| formula | symmetry | case | functional | remark | result |
|---|---|---|---|---|---|
| Ta2Nb3Fe | Cmmm | - | r²SCAN | - | maximum spin moment within an atomic sphere 2.01 Bohr magnetons |
| Ca4GeSb | P4/mmm, tetragonal | - | r²SCAN | - | Re(ε) at 633 nm 8.6; ε″(633 nm) 3.7 |
| Co5MnSe8 | F-43m, cubic | - | r²SCAN | - | mean combined spin moment of each Mn atom and the polarization it induces 4.7 Bohr magnetons |
| Ca5Si2N6 | C2/m, monoclinic | lithium-for-calcium substitution (Li_Ca), Wyckoff position 4h (0, 0.24, 0.5) | r2SCAN with HSE06 band edges | further charges may be stable | PL band width W(300 K) for electron capture by the 0 state 0.54 eV |
| TiCoGe2 | Pbam, orthorhombic | - | r²SCAN | - | total magnetic moment per atom 0.00 μ_B/atom |
| Sc2PtB6 | Pbam, orthorhombic | - | r²SCAN | - | C_abs/V of a small sphere in water (400–700 nm) 14 μm²/μm³; C_abs/V of a small sphere in water (700–1350 nm) 8.0 μm²/μm³ |
| SrReO4 | Ama2 | - | r²SCAN | - | volumetric mass density 6.89 g cm⁻³; energy relative to competing phases 30 meV atom⁻¹; E_coh 5.79 eV atom⁻¹; total density of states (TDOS) at EF 0.34 per eV per atom |
| Ti3V2Mo3C8 | P6_3/mmc, hexagonal | - | r²SCAN | - | volume per atom 9.8 Å3/atom |